Simulation summary

Cs2Se (Pbca) by r²SCAN -> unit cell volume 1102 Å³, number of formula units Z 8
Rh₂BiTe (P6̄m2, #187) by r²SCAN -> unit cell volume 81.88 Å³, number of atoms in the cell 4